compound	functional	remark	refractive index at 1550 nm
a-Ge28Sb34Te38	r2SCAN with HSE06's shift	a learned potential made the glass	5.272
amorphous Sb17Ge7Te76	r2SCAN with HSE06's shift	a learned potential made the glass	4.952
a-Ge35Sb25Te40	r2SCAN with HSE06's shift	a learned potential made the glass	5.078
a-Ge20As8Te72	r2SCAN with HSE06's shift	a learned potential made the glass	4.379
amorphous Si44Te56	r2SCAN with HSE06's shift	a learned potential made the glass	3.007
a-Sn10Ge18Se72	r2SCAN with HSE06's shift	a learned potential made the glass	2.597
a-Ge8Sb16Te76	r2SCAN with HSE06's shift	a learned potential made the glass	4.893
a-Ge36Si29Se28S7	r2SCAN with HSE06's shift	a learned potential made the glass	3.340
a-Ge27Te24Se21S28	r2SCAN with HSE06's shift	a learned potential made the glass	2.730